First-principles data

compound  symmetry  functional  remark  result
FeNi₅Li₃O₉  C2/m  r2SCAN+U  -  volume of the conventional unit cell (Z = 4) 632.9 Å³; volume per atom 8.790 Å³
CaAuLiGe2  I-4m2  HSE06  -  unit cell volume 194.0 Å³; number of atoms in the cell 10
CuNaGe  I4/mmm  r²SCAN  -  cell volume V 231.7 Å³; number of formula units Z 4
lithium fluoride  R3m  HSE06  -  unit cell volume (hexagonal axes, 36 atoms) 293.0 Å³; volume per atom 8.140 Å³
Ta₃Hf₃Si₄  Amm2  MS1  -  unit-cell volume (20 atoms) 330.2 Å³
Ca3SiS  Pm-3m  AM05  -  cell volume (Z = 1) 138.5 Å³
Mn(OH)3  Cc  r2SCAN+rVV10  -  unit cell volume 214.2 Å³; number of formula units Z 4
Cd₅PbSe₆  C2/m  HSE03  -  cell volume 577.3 Å³; number of atoms in the cell 24
AlGaInP₃  P6₃mc  PBEsol  -  unit cell volume (Z = 2) 263.0 Å³; volume per atom 21.92 Å³
NbTiC₂  P-6m2  r2SCAN+SOC  -  cell volume V 50.51 Å³; number of atoms in the cell 4; volume per atom 12.63 Å³
Tl2SiSe3  P-1  r²SCAN  -  conventional cell volume (12 atoms) 360.5 Å³
CuSrO₂  Cmmm  r²SCAN  -  unit cell volume (16 atoms) 212.4 Å³
A15 V₃Ge  Pm-3n  r2SCAN+rVV10  -  unit-cell volume 105.4 Å³; number of formula units Z 2
CdAg₂Mg  Fm-3m  RPBE  -  cell volume V 314.4 Å³; number of formula units Z 4
aluminium monoxycarbide  R3m  PBE  -  cell volume V (hexagonal axes, Z = 3) 139.6 Å³; volume per atom 11.64 Å³
Si₈C₇Ge  Pm  r²SCAN  -  conventional cell volume 182.0 Å³; number of formula units Z 1
GaInSe₃  P6₃/mmc  PBEsol  -  cell volume V 246.9 Å³; number of atoms in the cell 10
NdLaB₈C₄  I4/mmm  PET-OMat-S (machine-learned potential)  not the ground state  unit-cell volume 262.4 Å³; number of formula units Z 2; volume per atom 9.372 Å³
Cs3InSn4  Cmcm  r²SCAN  -  volume of the conventional unit cell 1583 Å³; number of formula units Z 4
Ti₃Hf₃N₄  R32  r²SCAN  -  conventional cell volume (hexagonal axes) 375.1 Å³; number of formula units Z 3
La2CrCo2Ga5  Ibam  PBE  -  unit cell volume (40 atoms) 746.0 Å³
Al₆PdLa₂  P-3m1  PET-OMAD-S (machine-learned potential)  -  conventional cell volume 178.6 Å³; number of atoms in the cell 9; volume per atom 19.84 Å³
LaSnSbO6  P312  r²SCAN  -  unit cell volume (9 atoms) 128.7 Å³
6H-carborundum  P6₃mc  GFN1-xTB (tight binding)  -  cell volume 135.4 Å³; number of atoms in the cell 12
CuAu₂Pd₅  I4/mmm  EAM (force field)  -  unit cell volume (16 atoms) 239.5 Å³
CsMoOBr2F3  C2/m  rev-vdW-DF2  -  volume of the conventional unit cell 797.8 Å³; number of formula units Z 4
Ga₄Ca  C2/m  r²SCAN  -  conventional cell volume (Z = 2) 198.5 Å³
tetragonal barium metatitanate  P4mm  PBEsol  -  conventional cell volume 63.46 Å³; number of atoms in the cell 5; volume per atom 12.69 Å³
vanadium(IV) sulfide  P-3m1  PBE+D3(BJ)  -  cell volume V 47.84 Å³; number of formula units Z 1; volume per atom 15.95 Å³
HgRu₃SiGe  I4/mmm  PET-OMat-S (machine-learned potential)  -  unit cell volume (Z = 4) 352.7 Å³
NbLi₃Se₃Te  R3m  r²SCAN  -  cell volume (hexagonal axes) 768.0 Å³; number of formula units Z 3; volume per atom 32.00 Å³
Sr2MnNbO6  C2/m  r²SCAN  -  unit cell volume 250.2 Å³; number of atoms in the cell 20; volume per atom 12.51 Å³